- MgBaSe2 in Pnma, No. 62: r2SCAN+rVV10 V_zz at the Ba nucleus 4.44 ×10²¹ V/m², electric field gradient asymmetry η at the barium nucleus 0.65, absolute value of the nuclear quadrupole coupling constant of barium 25.3 MHz, highest pure quadrupole resonance frequency of barium 13.5 MHz, V_zz at the Mg nucleus 0.90 ×10²¹ V/m², electric field gradient asymmetry η at the magnesium nucleus 0.73
- NaRa4CuO10C2 in I-42m, No. 121: r²SCAN V_zz at the Na nucleus 0.54 ×10²¹ V/m², electric field gradient asymmetry η at the sodium nucleus 0.00, absolute value of the nuclear quadrupole coupling constant of sodium 1.35 MHz, highest pure quadrupole resonance frequency of sodium 0.674 MHz, V_zz at the Ra nucleus 7.86 ×10²¹ V/m², electric field gradient asymmetry η at the radium nucleus 0.45
- GaLi3Cs2O4 in Ibam, No. 72: r²SCAN V_zz at the Cs nucleus -4.65 ×10²¹ V/m², electric field gradient asymmetry η at the cesium nucleus 0.13, absolute value of the nuclear quadrupole coupling constant of cesium 0.386 MHz, highest pure quadrupole resonance frequency of cesium 0.083 MHz, V_zz at the Ga nucleus 7.28 ×10²¹ V/m², electric field gradient asymmetry η at the gallium nucleus 0.01
- AgHf3N in Cmcm, No. 63: r²SCAN V_zz at the Ag nucleus 12.1 ×10²¹ V/m², electric field gradient asymmetry η at the silver nucleus 0.47, V_zz at the N nucleus -0.33 ×10²¹ V/m², electric field gradient asymmetry η at the nitrogen nucleus 0.98, absolute value of the nuclear quadrupole coupling constant of nitrogen 0.161 MHz, highest pure quadrupole resonance frequency of nitrogen 0.160 MHz
- InFe4Sb12 in Im-3, No. 204: r²SCAN V_zz at the Fe nucleus 5.95 ×10²¹ V/m², electric field gradient asymmetry η at the iron nucleus 0.00, V_zz at the In nucleus 0.00 ×10²¹ V/m², V_zz at the Sb nucleus -18.8 ×10²¹ V/m², electric field gradient asymmetry η at the antimony nucleus 0.62, absolute value of the nuclear quadrupole coupling constant of antimony 247 MHz
- PdCr2C in R3m, No. 160: r²SCAN V_zz at the Pd nucleus 9.51 ×10²¹ V/m², electric field gradient asymmetry η at the palladium nucleus 0.00, absolute value of the nuclear quadrupole coupling constant of palladium 152 MHz, highest pure quadrupole resonance frequency of palladium 45.5 MHz, V_zz at the C nucleus 0.02 ×10²¹ V/m²
- Ga2PdHf2 in P4/mbm, No. 127: r²SCAN V_zz at the Hf nucleus -15.8 ×10²¹ V/m², electric field gradient asymmetry η at the hafnium nucleus 0.11, absolute value of the nuclear quadrupole coupling constant of hafnium 1289 MHz, highest pure quadrupole resonance frequency of hafnium 276 MHz, V_zz at the Pd nucleus -3.49 ×10²¹ V/m², electric field gradient asymmetry η at the palladium nucleus 0.00
- Na2CeP2 in P-3m1: r²SCAN V_zz at the P nucleus 1.90 ×10²¹ V/m², electric field gradient asymmetry η at the phosphorus nucleus 0.00
- CsCrO3Cl (cesium chlorochromate) in Pnma, No. 62: r²SCAN V_zz at the Cs nucleus -1.60 ×10²¹ V/m², electric field gradient asymmetry η at the cesium nucleus 0.80, absolute value of the nuclear quadrupole coupling constant of cesium 0.132 MHz, highest pure quadrupole resonance frequency of cesium 0.026 MHz, V_zz at the Cr nucleus 6.52 ×10²¹ V/m², electric field gradient asymmetry η at the chromium nucleus 0.04
- Al2Sr2O5 in Ima2, No. 46: r²SCAN V_zz at the Sr nucleus 5.11 ×10²¹ V/m², electric field gradient asymmetry η at the strontium nucleus 0.56, absolute value of the nuclear quadrupole coupling constant of strontium 37.7 MHz, highest pure quadrupole resonance frequency of strontium 6.13 MHz
- PtMgSr in Pnma, No. 62: r²SCAN V_zz at the Sr nucleus 3.23 ×10²¹ V/m², electric field gradient asymmetry η at the strontium nucleus 0.27, absolute value of the nuclear quadrupole coupling constant of strontium 23.9 MHz, highest pure quadrupole resonance frequency of strontium 3.95 MHz, V_zz at the Mg nucleus 0.08 ×10²¹ V/m²
- GaIn3Pd12 in P4/mmm, No. 123: r²SCAN V_zz at the Ga nucleus -0.39 ×10²¹ V/m², electric field gradient asymmetry η at the gallium nucleus 0.00, absolute value of the nuclear quadrupole coupling constant of gallium 1.62 MHz, highest pure quadrupole resonance frequency of gallium 0.808 MHz